PdZn$_5$ [Cmmm] by r2SCAN → Pd-4d N(E$_F$) per eV per Pd atom 0.12, Zn-3d N(E$_F$) per eV per Zn atom 0.005
Ag2MgSiSe3S [Cm] by r2SCAN+SOC → intrinsic thermopower along the most conductive direction at 900 K -391 uV/K, intrinsic S at T = 900 K along the principal axis with the second-largest σ -644 uV/K, Seebeck coefficient α without doping (third most conductive axis, T = 900 K) -715 uV/K
NbOF3 [Cmcm] by r2SCAN+rVV10 (remark: without LO-TO splitting) → highest phonon wavenumber at q = 0 (without LO–TO splitting) 950 cm^-1
Rh$_3$PtGa$_2$ [P2/m] by r2SCAN → real part ε$_1$ of the complex permittivity for 633 nm light -3.9, dielectric loss factor ε″ at 633 nm wavelength 21
Co$_3$PtNi$_2$ [P2/m], uniaxial [010] strain of +2.25% by PBEsol → near-Fermi-level density of states (DOS, window half-width ≈ 0.2 eV) 1.205 states/eV per atom, spin polarisation in the vicinity of the Fermi level -70.74 %, max. atomic spin moment m$_s$ 1.771 μB, E$_{strained}$ − E$_{unstrained}$ 6.166 meV atom⁻¹, σ (uniaxial, tension positive) 7.230 GPa
matlockite-type NdOCl (103), Cl-terminated, with NdO beneath, from the bulk band edges by HSE06 (remark: 4f levels left out) → surface ionization energy 7.2 eV
HfTiGe [P31m], Zr substituting for Hf, 1-in-9 replacement by PBEsol → ΔE$_{sub}$ -0.2 eV
SnS$_2$ [Fd$\bar{3}$m], 119Sn Mössbauer spectrum by r2SCAN → Sn isomer shift relative to CaSnO$_3$ or SnO$_2$ 1.09 mm/s, Sn Mössbauer ΔE$_Q$ 0.11 mm/s, V$_{zz}$(Sn) -1.36 ×10²¹ V/m², asymmetry parameter η of the Sn EFG tensor 0.00
Ga$_2$TeS$_2$ [I4$_1$md], temperature: 300 K by r2SCAN+rVV10 → cubic-to-harmonic force ratio in percent at classical thermal displacements 18, percent of heat-carrying phonon scattering due to four-phonon processes 11, coherence contribution to lattice thermal conductivity in percent 2
BaYCoMnO$_5$ [Cm] by r2SCAN+U → spin polarisation of the current 8 %
Ag2SO3 [P21/c], electrons by HSE06+SOC → thermoelectric power (TEP) at 600 K with doping of 1e+18 per cubic centimetre -729 uV/K, thermoelectric power (TEP) at 600 K with doping of 1e+19 per cubic centimetre -530 uV/K, thermoelectric power (TEP) at 600 K with doping of 1e+20 per cubic centimetre -332 uV/K, thermoelectric power (TEP) at 600 K with doping of 1e+21 per cubic centimetre -137 uV/K
ordered Hf$_{0.5}$Zr$_{0.5}$ [P$\bar{6}$m2], (0001) biaxial strain, ε = +1% by LDA (remark: without LO-TO splitting) → highest phonon wavenumber at q = 0 (without LO–TO splitting) 143 cm^-1